Calculated properties

r2SCAN+rVV10 gives Br₄GaNaZn (P2₁/m, #11) a formation energy relative to the convex hull of 78 meV per atom, a cohesion energy of 2.75 eV per atom and a D_calc of 4.01 g cm⁻³.
MACE-MPA-0 (machine-learned potential) gives Mg3Sc2Fe (P4/mmm) a minimum optical phonon frequency ω_min at the Γ point (imaginary modes negative) of 86.84 cm-1.